Computed values

PBEsol run on Ag9Cu [Pmmm], (110) surface, 6.9 Å film (remark: doubtful) finished: WF = 4.64 eV
r2SCAN+rVV10 run on I-42d ZnGeAs2(110) on Fd-3m Ge(110) finished: ideal work of separation (W_sep) = 2.08 J m-2, closest atomic contact across the interface = 2.39 Å, interface dipole barrier = -0.0411 eV
r2SCAN+rVV10 run on amorphous La-Ta-Al-O (cation ratio La:Ta:Al = 44:31:25) (remark: a learned potential made the glass) finished: mean Born effective charge of aluminum = 2.88 e, mean Born effective charge of lanthanum = 4.20 e, mean Born effective charge of oxygen = -2.34 e, mean Born effective charge of tantalum = 5.40 e
r²SCAN run on CoZr3 [Pnma, no. 62] finished: V_zz at the Co nucleus = 7.78 ×10²¹ V/m², asymmetry parameter η of the Co EFG tensor = 0.26, magnitude of e²qQ/h at the Co site = 79.0 MHz, highest ν_NQR(Co) = 16.8 MHz
r²SCAN run on AlGa4Pd [I4/mcm, no. 140] finished: worst-axis resistivity scaling figure of merit ρ_0 × λ = 36.8 ×10⁻¹⁶ Ω m²
r²SCAN run on GaH2Na3O9P2 [C2/m, no. 12] finished: centroid of the Na-projected phonon DOS = 188 cm⁻¹, centroid of the Ga-projected phonon DOS = 233 cm⁻¹, centroid of the H-projected phonon DOS = 1641 cm⁻¹, centroid of the P-projected phonon DOS = 643 cm⁻¹, centroid of the O-projected phonon DOS = 500 cm⁻¹
r2SCAN+U and HSE06 run on Ca2Mo3O8 [P6_3mc, no. 186] (remark: signs depend on the cell's orientation) finished: piezoelectric stress coefficient e15 = 0.23 C/m2, piezoelectric stress coefficient e31 = 0.18 C/m2, piezoelectric stress coefficient e33 = -0.33 C/m2
MACE-MPA-0 (machine-learned potential) run on AsP3Se2Te2Zr4 [P1, no. 1] finished: ΔH_f = -0.96 eV atom⁻¹